Computed values

At the r²SCAN shifted to the HSE06 gap level, Na3AlF7 in P-1, No. 2 shows a principal refractive index at 589 nm (28° from b) of 1.35, a principal refractive index at 589 nm (31° from a) of 1.35 and an index of refraction at 589 nm for light polarized 32° from the c-axis of 1.96.
At the DFT-r2SCAN level, Sc3Rh2Ga3Ge in P-62m, No. 189 shows a magnitude of e²qQ/h at the Ge site of 8.30 MHz and a highest pure quadrupole resonance frequency of germanium of 1.38 MHz.
According to DFT-HSE06, C3H4N8O4 in P-1, No. 2 has a calculated bandgap of 4.29 eV.
According to DFT-r2SCAN, ScHf2Pd3 in Imma, No. 74 has a Sc 3d projected DOS at the Fermi level (states/eV per Sc atom) of 1.12, a Hf 5d projected DOS at the Fermi level (states/eV per Hf atom) of 1.01 and a Pd 4d projected DOS at the Fermi level (states/eV per Pd atom) of 0.23.
According to DFT-r2SCAN, HfTiRu in Imma, No. 74 has a ΔHf of -0.51 eV/atom.
According to DFT-r2SCAN, MnCoAl in I4mm, No. 107 has a volume of 12.9 Å³ per atom.
According to DFT-r2SCAN, the (110) surface of LiPdAl2 in Fm-3m, No. 225 has a surface energy σ of 1.17 J/m^2.
According to DFT-r2SCAN, Ba3Ge6O9N4 in P3, No. 143 has a total (electronic + ionic) dielectric constant of 10.7.
According to DFT-r2SCAN, crystalline NbScC2 on top of a-Al2O3, with 7 interfacial O atoms per nm² (remark: a learned potential made the glass) has a vacuum WF of the gate electrode with the dielectric removed of 4.798 eV.
According to DFT-r2SCAN, Ca2ScPd3 in P4/mmm, No. 123 has an average net Bader charge per Ca atom of 1.32 e, an average net Bader charge per Sc atom of 1.61 e and an average net Bader charge per Pd atom of -1.42 e.
At the DFT-r2SCAN level, ordered Hf0.5Ti0.5Pd2 in C2/m, No. 12 shows a magnitude of e²qQ/h at the Ti site of 11.6 MHz and a highest pure quadrupole resonance frequency of titanium of 2.46 MHz.
At the r²SCAN+rVV10 level, C15H16N2 in P-1, No. 2 shows a Pugh's ratio B/G of 2.33, a longitudinal sound velocity of 3.80 km s⁻¹, a shear wave velocity of 1.98 km s⁻¹, a Debye sound velocity vD of 2.22 km s⁻¹, a Debye temperature θD of 320 K and a κ_min of 1.0 W m-1 K-1.